Simulation summary

compound	space group	theory	remark	result
AuAlSe2	P42/m	r²SCAN+rVV10	-	vibrational contribution to the entropy at 50 K 34.0 J/(mol K); vibrational contribution to the entropy at 100 K 69.6 J/(mol K); vibrational contribution to the entropy at 200 K 121.6 J/(mol K); vibrational contribution to the entropy at 298 K 157.2 J/(mol K); vibrational contribution to the entropy at 600 K 224.0 J/(mol K); vibrational contribution to the entropy at 1000 K 274.4 J/(mol K)
a-Ta21.3Si6.5Pb3.1O69.2	-	r²SCAN+rVV10	a learned potential made the glass	vibrational entropy S_vib at 300 K 2.44 k_B per atom; zero-point energy (ZPE) 76.0 meV atom⁻¹